{"compound": "double perovskite Gd2ZnTiO6", "method": "r2SCAN", "C44 [GPa]": 110, "C55 [GPa]": 85.0, "C66 [GPa]": 64.2, "C15 [GPa]": 2.5, "C25 [GPa]": -3.1, "C35 [GPa]": 4.4}
{"compound": "C12H9Cl4N2O2", "space_group": "P-1", "method": "r²SCAN+rVV10", "DOS effective mass md* of the conduction band [m_0]": 6.7, "effective DOS Nc (T = 300 K) [cm⁻³]": 4.3e+20, "energy offset of the second conduction band from the first [eV]": 0.82, "hole mass [m_0]": 50, "mh* (DOS) [m_0]": 13, "NV (300 K) [cm⁻³]": 1.2e+21}